Simulation summary

| Formula | Symmetry | System | Method | ε_⊥ (normal to the (0001) plane) [%] |
|---|---|---|---|---|
| BeZnSeTe | P3m1 | +1.5% biaxial strain in the (0001) plane | GGA-PBEsol | -0.656 |
| ordered Ge0.625Si0.375 | P3m1 | biaxial ε_∥ = +1%, (0001) plane | GGA-PBE | -0.284 |
| rhombohedral germanium monotelluride | - | biaxial ε_∥ = +1.5%, (0001) plane | r2SCAN meta-GGA | -1.510 |
| 3R-copper gallium oxide | - | biaxial ε_∥ = +2.4%, (0001) plane | GGA-PBEsol | -1.035 |
| ordered WS0.75Se1.25 | P3m1 | biaxial ε_∥ = -1%, (0001) plane | PBE+D3(BJ) | 0.370 |